Calculated properties

| compound | symmetry | functional | result | experiment |
|---|---|---|---|---|
| Pd2CdIn | Fm-3m | DFT (r2SCAN) | density 10.65 g/cm3; E_coh 3.45 eV atom⁻¹; total DOS at the Fermi energy 0.339 per eV per atom | - |
| Ni3S4 | Fd-3m | DFT (PBEsol) | density 5.02 g/cm3; total DOS at the Fermi energy 0.64 per eV per atom | density 4.7 g/cm³ |
| Ba2H2O | P-3m1 | r2SCAN+rVV10 | density 4.84 g/cm3; formation energy with respect to competing phases 75 meV per atom; E_coh 3.85 eV atom⁻¹ | - |
| Cu3Y3Sb4 | I-43d | r2SCAN+rVV10 | density 7.26 g/cm3; formation energy with respect to competing phases 1 meV per atom; E_coh 4.51 eV atom⁻¹ | - |
| Mn5Fe2S8 | I-4m2 | r2SCAN+rVV10 | density 3.44 g/cm3; formation energy with respect to competing phases 42 meV per atom; E_coh 4.33 eV atom⁻¹ | - |
| Sc2PdAl3 | R-3m | DFT (r2SCAN) | density 4.40 g/cm3; formation energy with respect to competing phases -10 meV per atom; E_coh 4.56 eV atom⁻¹; total DOS at the Fermi energy 0.63 per eV per atom | - |
| HgBa2As2 | Pmma | r2SCAN+rVV10 | density 6.35 g/cm3; formation energy with respect to competing phases 55 meV per atom; E_coh 3.30 eV atom⁻¹; total DOS at the Fermi energy 0.05 per eV per atom | - |
| PtK2Te2 | Immm | rev-vdW-DF2 | density 5.48 g/cm3; formation energy with respect to competing phases -43 meV per atom | - |